Computed values

Q: What does r2SCAN meta-GGA give for Cu$_{3}$IrSr$_{2}$Ge$_{4}$ [P-4m2, no. 115]?
A: The density of states at the Fermi energy is 0.42 per eV per atom.

Task: estimate the r2SCAN meta-GGA result for Pd$_{3}$NiAs$_{2}$ [Ibam, no. 72].
Answer: density of states at the Fermi energy 0.65 per eV per atom

Q: What does r2SCAN meta-GGA give for GaNi$_{4}$Ti$_{3}$ [P4/mmm, no. 123]?
A: The density of states at the Fermi energy is 0.97 per eV per atom.

Q: What does r2SCAN meta-GGA give for Rh6In2Sn3B2 [P-62m]?
A: The density of states at the Fermi energy is 0.29 per eV per atom.

Task: estimate the r2SCAN meta-GGA result for Al$_{2}$AuCu$_{2}$ [C2/m, no. 12].
Answer: density of states at the Fermi energy 0.20 per eV per atom

Q: What does r2SCAN meta-GGA give for SnNiGe [F-43m, no. 216]?
A: The density of states at the Fermi energy is 0.35 per eV per atom.

Task: estimate the r2SCAN meta-GGA result for AlGa$_{8}$Ag$_{2}$ [C2/m, no. 12].
Answer: density of states at the Fermi energy 0.30 per eV per atom

Task: estimate the r²SCAN+rVV10 result for NdTe$_{2}$ [P4/nmm, no. 129].
Answer: density of states at the Fermi energy 0.18 per eV per atom

Q: What does r²SCAN+U give for MoAmEu$_{2}$O$_{6}$ [P-1, no. 2]?
A: The density of states at the Fermi energy is 0.75 per eV per atom.

Q: What does r2SCAN meta-GGA give for AlCu$_{2}$Y$_{2}$ [Immm, no. 71]?
A: The density of states at the Fermi energy is 0.69 per eV per atom.

Q: What does r2SCAN meta-GGA give for GaPd$_{2}$Ba$_{2}$ [C2/c, no. 15]?
A: The density of states at the Fermi energy is 0.28 per eV per atom.

Task: estimate the r2SCAN meta-GGA result for Al$_{2}$GaPtLa [I4mm, no. 107].
Answer: density of states at the Fermi energy 0.48 per eV per atom

Q: What does r2SCAN meta-GGA give for Ba5PdAg [P21/m]?
A: The density of states at the Fermi energy is 0.61 per eV per atom.

Task: estimate the r2SCAN meta-GGA result for Zn$_{5}$Ag$_{7}$Sc [Imm2, no. 44].
Answer: density of states at the Fermi energy 0.40 per eV per atom

Q: What does r2SCAN meta-GGA give for AlGaIr$_{2}$Co$_{2}$Hf$_{2}$ [P-4m2, no. 115]?
A: The density of states at the Fermi energy is 0.27 per eV per atom.

Q: What does r2SCAN meta-GGA give for Cu2AgAu2 [P4/mbm]?
A: The density of states at the Fermi energy is 0.30 per eV per atom.